First-principles data

Q: What does the study of adsorption in HSE06 (starting from r²SCAN's structures) give for LaIrSb(101) surface [Pnma]?
A: The HSE06 ΔE$_{ads}$(O) is -0.71 eV, the HSE06 ΔE$_{ads}$(C) is 3.40 eV and the E$_{ads}$(C) − E$_{ads}$(O) (HSE06) is 4.11 eV.